DFT results

crystal, space group, theory, magnetic moment [μB/formula unit]
tetragonal Al₃Cu₂Co, P4/mmm, SCAN, 0.72